DFT results

Ge3Te2Se [Pmmn], electrons / r2SCAN + spin-orbit coupling (remark: The undoped crystal's own electrons and holes change the coefficient by 10 μV/K or more up to 10¹⁸ per cm³ at 300 K, up to 10¹⁹ at 600 K and up to 10²⁰ at 900 K, and the second set's often at heavier doping and lower temperature too. Those values, of which some even have their sign reversed, hang on the gap, and on giving electrons and holes the same relaxation time. r2SCAN usually makes a gap too narrow. HSE06 gives these bands a gap of 0.44 eV) / Seebeck coefficient at 900 K (doping 1e+20 per cm³) -280 μV/K / Seebeck coefficient at 900 K (doping 1e+21 per cm³) -168 μV/K
PbC10N2H8Br2 [C2/m], hole-type charge carriers / r2SCAN + spin-orbit coupling / Seebeck coefficient at 900 K (doping 1e+18 per cm³) 755 μV/K / Seebeck coefficient at 900 K (doping 1e+19 per cm³) 556 μV/K / Seebeck coefficient at 900 K (doping 1e+20 per cm³) 357 μV/K / Seebeck coefficient at 900 K (doping 1e+21 per cm³) 152 μV/K